First-principles data

HfO2: monoclinic HfO2 with 2 N and 1 Si added, and 1 Hf and 1 O removed, structure 5d3e6c; r2SCAN meta-GGA; total energy change from the initial state: -1.13 eV
GaN: GaN with 1 C, 1 Mg and 1 H added, and 1 Ga and 1 N removed, in charge state −1, structure 1d1ef4; PBEsol; total energy change from the initial state: -1.64 eV
Si: silicon with 3 P added and 4 Si removed, in charge state +1, structure 44f16a; PBEsol; total energy change from the initial state: -1.75 eV
AlN: AlN with 2 O added and 3 N removed, in charge state +2, structure 45ce17; PBEsol; total energy change from the initial state: -0.43 eV
SiC: 4H-SiC with 2 Al and 3 C added, and 2 Si removed, in charge state −1, structure 78f1b0; r2SCAN meta-GGA; total energy change from the initial state: -0.60 eV
Al2O3: the α-Al2O3(0001) surface with 2 Al and 2 F added, and 1 O removed, structure 8531f0; PBEsol; total energy change from the initial state: 0.32 eV
In2O3: In2O3 with 1 Al, 1 N and 2 H added, and 1 In removed, in charge state −1, structure 679dda; PBEsol; total energy change from the initial state: -3.31 eV
MoS2: monolayer MoS2 with 3 H added and 1 S removed, structure d3396c; PBEsol; total energy change from the initial state: -0.08 eV
SiO2: α-quartz with 1 N and 3 O added, in charge state −1, structure 5fa70c; r2SCAN meta-GGA; total energy change from the initial state: -8.38 eV